First-principles data

Compound, Symmetry, Theory, Shear elastic modulus [GPa], E [GPa], Negative ratio of transverse to axial strain, Density [g/cm^3], K [GPa], Universal anisotropy
AgFe₄Zr₅, P4/mmm, r²SCAN, 42.5, 114, 0.34, 7.66, 120, 0.64